At the DFT (r2SCAN) level, CuF3 (Im-3) (at 600 K) shows an isochoric heat capacity Cv of 3.36 MJ/(m³ K) and a cubic force at classical thermal amplitudes (% of harmonic) of 27.
According to DFT (r2SCAN), Sm2(CN2)3 (C2/m, no. 12) (at 600 kelvin) has an isochoric heat capacity Cv of 2.51 MJ/(m³ K) and a mode-heat-capacity-weighted average anharmonic linewidth as a percentage of frequency of 5.3.
At the DFT (r2SCAN) level, TiSnO4 (I41md, no. 109) (at 300 kelvin) shows an isochoric heat capacity Cv of 2.75 MJ/(m³ K) and a cubic force at classical thermal amplitudes (% of harmonic) of 14.
At the DFT (r2SCAN) level, YBO2Te (Cmc21) (at 300 K) shows an isochoric heat capacity Cv of 1.38 MJ/(m³ K).